* CaSn2Sb2 (calcium tin antimonide) (space group No. 166): r2SCAN+rVV10 main component Vzz of the EFG tensor at Ca 0.30 ×10²¹ V/m², (Vxx − Vyy)/Vzz at the Ca site 0.00, modulus of the calcium nuclear quadrupole coupling e²Qq/h 0.294 MHz, highest ν_NQR(Ca) 0.063 MHz, main component Vzz of the EFG tensor at Sn -3.72 ×10²¹ V/m², (Vxx − Vyy)/Vzz at the Sn site 0.00
* SrSn3Te4 (strontium tin telluride) (space group No. 123): r2SCAN+rVV10 main component Vzz of the EFG tensor at Sr 2.99 ×10²¹ V/m², (Vxx − Vyy)/Vzz at the Sr site 0.00, modulus of the strontium nuclear quadrupole coupling e²Qq/h 22.0 MHz, highest ν_NQR(Sr) 3.67 MHz
* Fe5Si (iron silicide) (space group No. 12): DFT (r2SCAN) main component Vzz of the EFG tensor at Si 1.66 ×10²¹ V/m², (Vxx − Vyy)/Vzz at the Si site 0.40
* YZrNbN3 (yttrium zirconium niobium nitride) (space group No. 11): DFT (r2SCAN) main component Vzz of the EFG tensor at Nb -2.37 ×10²¹ V/m², (Vxx − Vyy)/Vzz at the Nb site 0.55, modulus of the niobium nuclear quadrupole coupling e²Qq/h 18.3 MHz, highest ν_NQR(Nb) 2.98 MHz
* anti-Ruddlesden–Popper Ba4As2O (space group No. 139): r2SCAN+rVV10 main component Vzz of the EFG tensor at As -6.35 ×10²¹ V/m², (Vxx − Vyy)/Vzz at the As site 0.00, modulus of the arsenic nuclear quadrupole coupling e²Qq/h 47.7 MHz, highest ν_NQR(As) 23.9 MHz, main component Vzz of the EFG tensor at O 5.29 ×10²¹ V/m², (Vxx − Vyy)/Vzz at the O site 0.00
* Ag2InSe3 (silver indium selenide) (space group No. 43): r2SCAN+rVV10 main component Vzz of the EFG tensor at In -3.13 ×10²¹ V/m², (Vxx − Vyy)/Vzz at the In site 0.68, modulus of the indium nuclear quadrupole coupling e²Qq/h 58.5 MHz, highest ν_NQR(In) 9.37 MHz
* Zr2Ir4GaSi3 (space group P-4m2): DFT (r2SCAN) main component Vzz of the EFG tensor at Zr 5.39 ×10²¹ V/m², (Vxx − Vyy)/Vzz at the Zr site 0.10, modulus of the zirconium nuclear quadrupole coupling e²Qq/h 23.0 MHz, highest ν_NQR(Zr) 6.87 MHz, main component Vzz of the EFG tensor at Ga -1.86 ×10²¹ V/m², (Vxx − Vyy)/Vzz at the Ga site 0.00
* CH7NO (space group Pbca): r2SCAN+rVV10 main component Vzz of the EFG tensor at C 3.62 ×10²¹ V/m², (Vxx − Vyy)/Vzz at the C site 0.01, main component Vzz of the EFG tensor at O 15.7 ×10²¹ V/m², (Vxx − Vyy)/Vzz at the O site 0.88, modulus of the oxygen nuclear quadrupole coupling e²Qq/h 9.69 MHz, highest ν_NQR(O) 2.62 MHz
* LaNi9Ge4 (lanthanum nickel germanide) (space group No. 140): DFT (r2SCAN) main component Vzz of the EFG tensor at La 0.44 ×10²¹ V/m², (Vxx − Vyy)/Vzz at the La site 0.00, modulus of the lanthanum nuclear quadrupole coupling e²Qq/h 2.20 MHz, highest ν_NQR(La) 0.472 MHz, main component Vzz of the EFG tensor at Ge -4.72 ×10²¹ V/m², (Vxx − Vyy)/Vzz at the Ge site 0.23
* Y5Ag4Ga intermetallic (space group No. 123): DFT (r2SCAN) main component Vzz of the EFG tensor at Ga -2.89 ×10²¹ V/m², (Vxx − Vyy)/Vzz at the Ga site 0.00, modulus of the gallium nuclear quadrupole coupling e²Qq/h 12.0 MHz, highest ν_NQR(Ga) 5.98 MHz
* Ni3PdPt12 intermetallic (space group No. 123): DFT (r2SCAN) main component Vzz of the EFG tensor at Pd -2.71 ×10²¹ V/m², (Vxx − Vyy)/Vzz at the Pd site 0.00, modulus of the palladium nuclear quadrupole coupling e²Qq/h 43.2 MHz, highest ν_NQR(Pd) 13.0 MHz
* Mg8Pt2Sn intermetallic (space group No. 12): DFT (r2SCAN) main component Vzz of the EFG tensor at Sn 6.82 ×10²¹ V/m², (Vxx − Vyy)/Vzz at the Sn site 0.35
* C10H8AgClN2 (space group No. 15): r2SCAN+rVV10 main component Vzz of the EFG tensor at Ag -12.2 ×10²¹ V/m², (Vxx − Vyy)/Vzz at the Ag site 0.07, main component Vzz of the EFG tensor at N -7.41 ×10²¹ V/m², (Vxx − Vyy)/Vzz at the N site 0.29, modulus of the nitrogen nuclear quadrupole coupling e²Qq/h 3.66 MHz, highest ν_NQR(N) 3.01 MHz
* Na2CrCl4 (space group P21/c): r2SCAN+U main component Vzz of the EFG tensor at Na -0.51 ×10²¹ V/m², (Vxx − Vyy)/Vzz at the Na site 0.25, modulus of the sodium nuclear quadrupole coupling e²Qq/h 1.28 MHz, highest ν_NQR(Na) 0.646 MHz, main component Vzz of the EFG tensor at Cr -5.37 ×10²¹ V/m², (Vxx − Vyy)/Vzz at the Cr site 0.08
* F1 O1 Ti1 (space group No. 10): r2SCAN+U main component Vzz of the EFG tensor at Ti 7.83 ×10²¹ V/m², (Vxx − Vyy)/Vzz at the Ti site 0.63, modulus of the titanium nuclear quadrupole coupling e²Qq/h 46.8 MHz, highest ν_NQR(Ti) 9.61 MHz, main component Vzz of the EFG tensor at O -3.52 ×10²¹ V/m², (Vxx − Vyy)/Vzz at the O site 0.01
* SrFeZr2N4 (strontium iron zirconium nitride) (space group No. 63): DFT (r2SCAN) main component Vzz of the EFG tensor at Sr -4.80 ×10²¹ V/m², (Vxx − Vyy)/Vzz at the Sr site 0.08, modulus of the strontium nuclear quadrupole coupling e²Qq/h 35.4 MHz, highest ν_NQR(Sr) 5.90 MHz, main component Vzz of the EFG tensor at Fe 4.40 ×10²¹ V/m², (Vxx − Vyy)/Vzz at the Fe site 0.54
* Ta2Ni9Al intermetallic (space group No. 123): DFT (r2SCAN) main component Vzz of the EFG tensor at Ta 1.58 ×10²¹ V/m², (Vxx − Vyy)/Vzz at the Ta site 0.00, modulus of the tantalum nuclear quadrupole coupling e²Qq/h 121 MHz, highest ν_NQR(Ta) 26.0 MHz, main component Vzz of the EFG tensor at Al -0.07 ×10²¹ V/m², (Vxx − Vyy)/Vzz at the Al site 0.00
* EuMg2Bi2 intermetallic (space group No. 164): r2SCAN+rVV10 main component Vzz of the EFG tensor at Eu -0.55 ×10²¹ V/m², (Vxx − Vyy)/Vzz at the Eu site 0.00, modulus of the europium nuclear quadrupole coupling e²Qq/h 12.0 MHz, highest ν_NQR(Eu) 3.60 MHz, main component Vzz of the EFG tensor at Mg -0.049 ×10²¹ V/m², (Vxx − Vyy)/Vzz at the Mg site 0.00
* Ag1 As1 O3 (space group No. 148): DFT (r2SCAN) main component Vzz of the EFG tensor at O -12.0 ×10²¹ V/m², (Vxx − Vyy)/Vzz at the O site 0.70, modulus of the oxygen nuclear quadrupole coupling e²Qq/h 7.43 MHz, highest ν_NQR(O) 2.07 MHz
* SrPt2In intermetallic (space group No. 166): DFT (r2SCAN) main component Vzz of the EFG tensor at Sr -8.03 ×10²¹ V/m², (Vxx − Vyy)/Vzz at the Sr site 0.00, modulus of the strontium nuclear quadrupole coupling e²Qq/h 59.2 MHz, highest ν_NQR(Sr) 9.87 MHz, main component Vzz of the EFG tensor at In 22.1 ×10²¹ V/m², (Vxx − Vyy)/Vzz at the In site 0.00
* K4Au2BiSb (potassium gold bismuth antimonide) (space group No. 38): r2SCAN+rVV10 main component Vzz of the EFG tensor at Bi -35.5 ×10²¹ V/m², (Vxx − Vyy)/Vzz at the Bi site 0.25, modulus of the bismuth nuclear quadrupole coupling e²Qq/h 363 MHz, highest ν_NQR(Bi) 60.1 MHz, main component Vzz of the EFG tensor at Sb -15.4 ×10²¹ V/m², (Vxx − Vyy)/Vzz at the Sb site 0.12
* Tl4Y3UTe8 (thallium yttrium uranium telluride) (space group No. 166): r2SCAN+rVV10 main component Vzz of the EFG tensor at Y -0.48 ×10²¹ V/m², (Vxx − Vyy)/Vzz at the Y site 0.13
* YWC2 (space group Pnma): DFT (r2SCAN) main component Vzz of the EFG tensor at Y -1.84 ×10²¹ V/m², (Vxx − Vyy)/Vzz at the Y site 0.24, main component Vzz of the EFG tensor at W 19.1 ×10²¹ V/m², (Vxx − Vyy)/Vzz at the W site 0.53
* NbPd6Sn intermetallic (space group No. 123): DFT (r2SCAN) main component Vzz of the EFG tensor at Nb 0.17 ×10²¹ V/m², (Vxx − Vyy)/Vzz at the Nb site 0.00, modulus of the niobium nuclear quadrupole coupling e²Qq/h 1.28 MHz, highest ν_NQR(Nb) 0.213 MHz, main component Vzz of the EFG tensor at Sn -0.59 ×10²¹ V/m², (Vxx − Vyy)/Vzz at the Sn site 0.00
* O1 Sr3 Te2 (space group No. 15): r2SCAN+rVV10 main component Vzz of the EFG tensor at O -0.65 ×10²¹ V/m², (Vxx − Vyy)/Vzz at the O site 0.61, modulus of the oxygen nuclear quadrupole coupling e²Qq/h 0.403 MHz, highest ν_NQR(O) 0.114 MHz
* RbKCrO4 (rubidium potassium chromium oxide) (space group No. 11): DFT (r2SCAN) main component Vzz of the EFG tensor at Rb -1.51 ×10²¹ V/m², (Vxx − Vyy)/Vzz at the Rb site 0.96, modulus of the rubidium nuclear quadrupole coupling e²Qq/h 4.86 MHz, highest ν_NQR(Rb) 2.78 MHz, main component Vzz of the EFG tensor at K -2.20 ×10²¹ V/m², (Vxx − Vyy)/Vzz at the K site 0.70
* C4H16I4N2O2Pb (space group No. 14): r2SCAN+rVV10 main component Vzz of the EFG tensor at O -17.3 ×10²¹ V/m², (Vxx − Vyy)/Vzz at the O site 0.83, modulus of the oxygen nuclear quadrupole coupling e²Qq/h 10.7 MHz, highest ν_NQR(O) 2.90 MHz
* NaLa2AgSe4 (sodium lanthanum silver selenide) (space group No. 10): r2SCAN+rVV10 main component Vzz of the EFG tensor at Na 0.20 ×10²¹ V/m², (Vxx − Vyy)/Vzz at the Na site 0.32, modulus of the sodium nuclear quadrupole coupling e²Qq/h 0.509 MHz, highest ν_NQR(Na) 0.259 MHz, main component Vzz of the EFG tensor at Ag 1.10 ×10²¹ V/m², (Vxx − Vyy)/Vzz at the Ag site 0.64
* La4RuZn2 intermetallic (space group No. 12): DFT (r2SCAN) main component Vzz of the EFG tensor at Ru 13.2 ×10²¹ V/m², (Vxx − Vyy)/Vzz at the Ru site 0.71, modulus of the ruthenium nuclear quadrupole coupling e²Qq/h 147 MHz, highest ν_NQR(Ru) 40.9 MHz, main component Vzz of the EFG tensor at Zn 3.03 ×10²¹ V/m², (Vxx − Vyy)/Vzz at the Zn site 0.48
* Br3 Cl1 U1 (space group No. 12): r2SCAN+rVV10 main component Vzz of the EFG tensor at Cl -5.49 ×10²¹ V/m², (Vxx − Vyy)/Vzz at the Cl site 0.76, modulus of the chlorine nuclear quadrupole coupling e²Qq/h 10.9 MHz, highest ν_NQR(Cl) 5.93 MHz
* BaSr2Zn6 intermetallic (space group No. 191): DFT (r2SCAN) main component Vzz of the EFG tensor at Ba -7.81 ×10²¹ V/m², (Vxx − Vyy)/Vzz at the Ba site 0.00, modulus of the barium nuclear quadrupole coupling e²Qq/h 44.5 MHz, highest ν_NQR(Ba) 22.3 MHz, main component Vzz of the EFG tensor at Sr -2.23 ×10²¹ V/m², (Vxx − Vyy)/Vzz at the Sr site 0.00
* Ca1 Nb1 O6 Sb1 (space group No. 163): DFT (r2SCAN) main component Vzz of the EFG tensor at O 6.06 ×10²¹ V/m², (Vxx − Vyy)/Vzz at the O site 0.38, modulus of the oxygen nuclear quadrupole coupling e²Qq/h 3.75 MHz, highest ν_NQR(O) 1.09 MHz